First-principles data

r2SCAN predicts that barium monofluoride (BaF) (space group Fddd, #70) has a quadrupole asymmetry parameter for barium of 0.30 and a quadrupole asymmetry parameter for fluorine of 0.86. r2SCAN gives In2Au7AgSb2 (space group C2/m, #12) a quadrupole asymmetry parameter for silver of 0.64, an EFG V_zz (In) of -18.1 ×10²¹ V/m², a quadrupole asymmetry parameter for indium of 0.27, a magnitude of C_Q(In) of 337 MHz and a highest NQR transition frequency for In of 55.9 MHz. r2SCAN gives Cu4Pt4Rh (space group I4/mmm, #139) a quadrupole asymmetry parameter for rhodium of 0.00, an EFG V_zz (Cu) of -0.64 ×10²¹ V/m², a quadrupole asymmetry parameter for copper of 0.69, a magnitude of C_Q(Cu) of 3.40 MHz and a highest NQR transition frequency for Cu of 1.83 MHz. r2SCAN predicts that IrHf3C (space group Cmcm, #63) has a quadrupole asymmetry parameter for carbon of 0.92. r2SCAN predicts that MnRhPdPt (space group Pmmm) has a quadrupole asymmetry parameter for palladium of 0.68. r2SCAN predicts that Sr5Ba2 (space group C2/m, #12) has a quadrupole asymmetry parameter for barium of 0.55. r²SCAN+rVV10 predicts that MgPbGeCl6 (space group P-31c, #163) has a quadrupole asymmetry parameter for germanium of 0.00, a magnitude of C_Q(Ge) of 3.74 MHz, a highest NQR transition frequency for Ge of 0.623 MHz, an EFG V_zz (Cl) of -8.23 ×10²¹ V/m², a quadrupole asymmetry parameter for chlorine of 0.56 and a magnitude of C_Q(Cl) of 16.3 MHz. r2SCAN predicts that VTiLiSe4 (space group Cm, #8) has a quadrupole asymmetry parameter for vanadium of 0.31, a magnitude of C_Q(V) of 7.51 MHz and a highest NQR transition frequency for V of 1.59 MHz. r²SCAN+rVV10 predicts that Sn3InI8 (space group R-3m, #166) has a quadrupole asymmetry parameter for tin of 0.01. r2SCAN predicts that Ti4Zn3SrO12 (space group Im-3, #204) has a quadrupole asymmetry parameter for titanium of 0.00, a magnitude of C_Q(Ti) of 0.073 MHz, a highest NQR transition frequency for Ti of 0.016 MHz, an EFG V_zz (O) of -2.48 ×10²¹ V/m², a quadrupole asymmetry parameter for oxygen of 0.54 and a magnitude of C_Q(O) of 1.54 MHz. r²SCAN+rVV10 gives Au2Li2RbSb2 (space group R-3m, #166) a quadrupole asymmetry parameter for antimony of 0.00, a magnitude of C_Q(Sb) of 346 MHz and a highest NQR transition frequency for Sb of 104 MHz. r2SCAN predicts that VNbC (space group P3m1, #156) has a quadrupole asymmetry parameter for carbon of 0.00. r²SCAN+rVV10 gives ScYC (space group P3m1, #156) a quadrupole asymmetry parameter for yttrium of 0.00 and a quadrupole asymmetry parameter for scandium of 0.00. r2SCAN predicts that Sc4Au3SrO12 (space group Im-3, #204) has a quadrupole asymmetry parameter for oxygen of 0.03, a magnitude of C_Q(O) of 7.17 MHz and a highest NQR transition frequency for O of 2.15 MHz. r2SCAN predicts that TaNbIr2 (space group P4/mmm) has a quadrupole asymmetry parameter for tantalum of 0.00. r2SCAN gives Cs13Rb (space group R-3) a quadrupole asymmetry parameter for rubidium of 0.00. r2SCAN predicts that Al3IrZr2 (space group R-3m, #166) has a quadrupole asymmetry parameter for zirconium of 0.00, a magnitude of C_Q(Zr) of 2.12 MHz, an EFG V_zz (Al) of -1.64 ×10²¹ V/m² and a quadrupole asymmetry parameter for aluminum of 0.20. r2SCAN gives Sr6IrC2N7 (space group P2_12_12, #18) a quadrupole asymmetry parameter for carbon of 0.03. r2SCAN gives Pt2Rh4Hf2B (space group I4/mmm, #139) a quadrupole asymmetry parameter for hafnium of 0.00 and an EFG V_zz (Rh) of 2.52 ×10²¹ V/m².